LiTiRhSn (F-43m) by PET-OMAD-S+D3(BJ) (machine-learned potential) => conventional cell volume 231.7 Å³, number of formula units Z 4
In2Si4O11 (P-1) by r2SCAN+D3(BJ) => conventional cell volume 248.6 Å³, number of atoms in the cell 17
TiW4 (I4/m) by PBEsol => conventional cell volume 155.7 Å³, number of formula units Z 2
Ta2GaGe (R3m) by r²SCAN => conventional cell volume (hexagonal axes, 12 atoms) 201.4 Å³
Cs3Cu4Se4 (P2/m) by PBE => conventional cell volume (Z = 1) 314.7 Å³
indium bismuthide (R-3m) by r²SCAN => conventional cell volume (hexagonal axes) 177.1 Å³, number of formula units Z 3
La2CoCuSi4 (Amm2) by PBEsol => conventional cell volume 284.1 Å³, number of formula units Z 2, volume per atom 17.76 Å³
ytterbium (Fm-3m) by PBE => conventional cell volume 138.3 Å³, number of atoms in the cell 4, volume per atom 34.57 Å³
Cs6KNaS4 (I-42m) by r²SCAN => conventional cell volume 1002 Å³, number of formula units Z 2
ordered Mg0.25Cd0.25Zn0.5O (I-42m) by PBEsol => conventional cell volume (16 atoms) 205.1 Å³
LiCuAlGaSe4 (I-4) by HSE06 => conventional cell volume (16 atoms) 358.3 Å³, volume per atom 22.39 Å³
ordered Hf0.5Zr0.5O2 (C2/m) by r²SCAN => conventional cell volume (24 atoms) 340.4 Å³